Simulation summary

With DFT-r2SCAN, we obtain for PtTiHf₂ (P4/mmm) a (ρλ)_max (worst transport axis) of 18.9 ×10⁻¹⁶ Ω m².
Calculations on In substituting for Ag in LaPd4Ag2 (I4/mmm) (1 in 8) with DFT-PBEsol yield an average DOS within approximately ±0.4 eV of the Fermi level of 0.392 states/eV per atom.
Calculations on CoZnGeO₄ (P4₁22) with r²SCAN+U and HSE06 (remark: signs depend on the cell's orientation) yield a piezoelectric coefficient d14 of -0.2 pC/N.
With DFT-r2SCAN, we obtain for ZrHf₄Sc₃N₈ (R3̄m) a N 2p electron count per atom (filled states) of 4.2 and a centre of gravity of the occupied N 2p states with respect to the Fermi energy of -5.22 eV.
With r²SCAN+rVV10 with HSE06 band edges, we obtain for the 2D heterostructure MgAl₂S₄/ZrS₃ a conduction-band edge of MgAl₂S₄ above that of ZrS₃ of 1.68 eV.
Calculations on MoTaSi₂C₄ (P3m1) (P3m1-ordered, unlike-pair fraction 10%) with revTPSS (remark: doubtful: it includes the strain energy of another functional's geometry) yield an energy per atom referenced to the P3m1-ordered phase with 20% unlike pairs of 16.01 meV per atom.
Calculations on IrCaSiO₆ (P3̄1c) with DFT-r2SCAN yield a Pugh ratio (K/G) of 2.00, a speed of sound (longitudinal) of 6.24 km/s, a S-wave velocity VS of 3.42 km/s, a mean sound velocity vm of 3.81 km/s, a ΘD of 500 K and a minimum phonon thermal conductivity of 1.4 W m⁻¹ K⁻¹.
Calculations on P4/nmm LaOF(100) on P-3m1 Nd2O2Se(01-11), fit 3 with r²SCAN+rVV10 with HSE06 band edges (remark: 4f levels left out) yield a valence-band edge of LaOF above that of Nd₂O₂Se of -2.23 eV and a conduction-band edge of LaOF above that of Nd₂O₂Se of 1.18 eV.